Calculated properties

Sr2MgTeO6 (C2/m), Lu substituting for Sr, 1 in 6
functional: r2SCAN
ΔE_sub: 0.90 eV

CaTi2O4-type magnesium aluminum oxide, O-site H (H_O) (next to 4 Al), 1 out of 40
functional: SCAN+rVV10
remark: doubtful: it includes the strain energy of another functional's geometry
ΔE_sub: 8.19 eV

zinc blende ZnS (F-43m), S-site Si (Si_S), 1 out of 16
functional: HSE06
remark: doubtful: it includes the strain energy of another functional's geometry
ΔE_sub: 5.32 eV

tetragonal CsRb2OsO4 (I-4m2), Os-site Ir (Ir_Os), 1 out of 4
functional: PBEsol
remark: doubtful: two programs disagree under PBEsol
ΔE_sub: 0.93 eV

tetragonal CaAgAl6 (P4/mmm), Al-site Pb (Pb_Al) (4-fold site), 1 out of 24
functional: LDA
remark: doubtful: it includes the strain energy of another functional's geometry
ΔE_sub: 0.85 eV

orthorhombic Zr3Ga5 (Cmcm), Ga-site Hg (Hg_Ga) (site 1 of 3), 1 out of 20
functional: r2SCAN+SOC
remark: doubtful: it includes the strain energy of another functional's geometry
ΔE_sub: 0.89 eV

beta-arsenic tritelluride (R-3m), Te-site Si (Si_Te) (3-fold site), 1 out of 21
functional: r2SCAN
remark: doubtful: it includes the strain energy of another functional's geometry
ΔE_sub: 1.20 eV

Ni5Cu3In4 (P2/m), Al substituting for In (next to 3 Cu and 7 Ni), 1 in 8
functional: r2SCAN-L
ΔE_sub: -1.11 eV

rhombohedral Mg4Au2Zn (R-3m), Zn-site In (In_Zn), 1 out of 7
functional: r2SCAN+SOC
remark: doubtful: it includes the strain energy of another functional's geometry
ΔE_sub: 0.16 eV

trigonal TiMo3Se2Te6 (P3m1), Te-site P (P_Te) (site 1 of 6), 1 out of 18
functional: r2SCAN+rVV10
ΔE_sub: 0.54 eV

orthorhombic YWN2 (Pnma), N-site P (P_N) (next to 3 W and 3 Y), 1 out of 16
functional: r2SCAN+D3(BJ)-ATM
ΔE_sub: 2.78 eV

A15 Nb3Al (Pm-3n), Ni substituting for Al, 1 in 8
functional: SevenNet-0 (machine-learned potential)
ΔE_sub: 0.64 eV

trigonal NbSnS2Se2 (P-3m1), Sn-site Bi (Bi_Sn), 1 out of 4
functional: HSE06+D3(BJ)
ΔE_sub: 1.75 eV

hexagonal CaCuSb (P6_3/mmc), Ca-site Bi (Bi_Ca), 1 out of 8
functional: LDA
ΔE_sub: 3.37 eV

monoclinic Ba2TiOF6 (Cc), F-site Br (Br_F) (site 2 of 6), 1 out of 24
functional: HSE06
remark: doubtful: it includes the strain energy of another functional's geometry
ΔE_sub: 3.60 eV

InAl2N2As (Cm), S substituting for N (site 1 of 4), 1 in 12
functional: PET-OMAD-S (machine-learned potential)
ΔE_sub: -0.20 eV